Computed values

compound & space group & method & result \\
\hline
α-BaZn₂As₂ & Pnma & r2SCAN & density 5.99 g/cm³; energy above competing phases -113 meV/atom; cohesive energy 2.98 eV/atom \\
W₂Mo₂Mn & Cmme & r2SCAN & density 13.14 g/cm³; energy above competing phases 34 meV/atom; cohesive energy 6.06 eV/atom; states at Fermi level 0.55 per eV per atom \\
Zn2Cd2SSe2Te & P1 & PBEsol & density 5.475 g/cm³; mean distance to the nearest neighbour 2.455 Å; lattice constant a 5.913 Å; lattice constant b 5.925 Å; lattice constant c 7.139 Å; mean distance from Zn to its 4 nearest neighbours 2.463 Å \\
Ti₃SiB₄ & P6̄m2 & r2SCAN & density 4.35 g/cm³; energy above competing phases 63 meV/atom; cohesive energy 6.41 eV/atom; states at Fermi level 0.21 per eV per atom \\